DFT results

Formula	Space group	Method	Result
SrPtP	No. 187	PBEsol	unit cell volume 64.62 Å³; number of atoms in the cell 3; volume per atom 21.54 Å³
rock-salt rubidium chloride	-	PET-MAD-S 1.6 (machine-learned potential)	unit-cell volume 289.2 Å³; number of atoms in the cell 8; volume per atom 36.16 Å³
Cu5Fe3S6Cl2	No. 115	r2SCAN	unit-cell volume (16 atoms) 294.4 Å³; volume per atom 18.40 Å³
SrPdZn11	No. 12	r2SCAN	cell volume V 415.5 Å³; number of atoms in the cell 26; volume per atom 15.98 Å³
MgIBr	P3m1	r²SCAN+rVV10	cell volume V (3 atoms) 91.14 Å³; volume per atom 30.38 Å³
LiLaRhSi2	No. 22	HSE03	unit cell volume (20 atoms) 352.9 Å³; volume per atom 17.64 Å³
CuTePSe	No. 160	r2SCAN	conventional cell volume (hexagonal axes) 290.7 Å³; number of atoms in the cell 12; volume per atom 24.22 Å³
Ti5Fe4Pd	No. 123	r2SCAN	cell volume 138.3 Å³; number of atoms in the cell 10; volume per atom 13.83 Å³